DFT results

Task: estimate the HLE16 result for ordered BeZnS₀.₅Te₁.₅ (space group #25).
Answer: calculated energy gap 2.55 eV

Q: What does r2SCAN give for Sc3Au2Ga3 (space group Cmcm)?
A: The plasma frequency is 3.17 eV, the rms band velocity at the Fermi level is 3.96 ×10⁵ m/s, the ρ·λ is 20.7 ×10⁻¹⁶ Ω m², the smallest intraband plasma frequency is 2.54 eV, the Drude plasma energy (maximum over directions) is 4.00 eV and the product of resistivity and electron mean free path along the most favourable axis is 13.1 ×10⁻¹⁶ Ω m².

Task: estimate the r2SCAN result for Ba₄In₂N (space group #141).
Answer: formation energy from the elements -0.58 eV/atom

Task: estimate the PET-MAD-S 1.6+D3(BJ) (machine-learned potential) result for CuHg₂BSe₃S (space group #1).
Answer: energy of mixing ΔE_mix (reference states: CuHg₂BS₄ and CuHg₂BSe₄, both in space group I4̄) 1.800 meV per atom